r2SCAN+U predicts that pyrochlore Ce2Ti2O7 has an E_above_hull of 14 meV atom⁻¹ and a ρ of 5.81 g cm⁻³.